At the Boltzmann equation in the hybrid HSE06 level, Cu3TiTa3O11 in Cc, no. 9 (temperature: 300) shows a mean lattice thermal conductivity at 300 K by the Boltzmann equation in HSE06 of 2.06 W/(m K), a mean width of the phonons, as a share of their frequency, at 300 K by the Boltzmann equation in HSE06 of 3.11 % and a share of the lattice thermal conductivity that is tunnelling between modes at 300 K by the Boltzmann equation in HSE06 of 36.18 %.